## LaSc3(BO3)4 (C2/c), at 600 K
r2SCAN results
κL along a: 1.9 W/m-K
κL along b: 2.3 W/m-K
κL along c: 1.6 W/m-K